DFT results

Q: What does the bands' velocities (r2SCAN, with PBEsol's spin-orbit correction) give for ZrTaC2 (R-3m)?
A: The plasma frequency (r2SCAN, with any SOC correction) is 6.21 eV.

Q: What does the bands' velocities (r2SCAN, with PBEsol's spin-orbit correction) give for Rh3AlBi2 (P-62m) (spin-orbit: if heavy)?
A: The plasma frequency (r2SCAN, with any SOC correction) is 4.67 eV.

Task: estimate the the bands' velocities (r2SCAN, with PBEsol's spin-orbit correction) result for Cs2Au5In8 (P3m1) (spin-orbit: if heavy).
Answer: plasma frequency (r2SCAN, with any SOC correction) 3.56 eV